Q: What does r2SCAN meta-GGA give for O₁₂Si₅Te [C2, No. 5]?
A: The unit cell volume (Z = 2) is 560.9 Å³ and the volume per atom is 15.58 Å³.

Task: estimate the r2SCAN meta-GGA result for Li2DyZrF8 [I-4].
Answer: cell volume 277.4 Å³, number of formula units Z 2 and volume per atom 11.56 Å³

Task: estimate the DFT (PBEsol) result for Ga₂O₄ScSe₂Y [I4mm, No. 107].
Answer: unit cell volume (20 atoms) 311.7 Å³

Task: estimate the r²SCAN+rVV10 result for CdCuHgTe₃ [C2/m, No. 12].
Answer: volume of the conventional unit cell 718.6 Å³ and number of atoms in the cell 24

Q: What does PET-MAD-S 1.6 (machine-learned potential) give for F₃ISn₂ [Cmcm, No. 63]?
A: The unit-cell volume (24 atoms) is 549.7 Å³.

Task: estimate the r²SCAN+U result for Au₆Ni₃O₁₄ [P1, No. 1].
Answer: cell volume 1100 Å³, number of formula units Z 3 and volume per atom 15.94 Å³

Q: What does DFT-LDA give for Ge₂In₂TiV₃ [P3m1, No. 156]?
A: The unit cell volume (8 atoms) is 134.2 Å³.

Q: What does PET-OMat-S (machine-learned potential) give for Ca₂CoLa₄Ni₃ [Cm, No. 8]?
A: The conventional cell volume (Z = 2) is 530.3 Å³.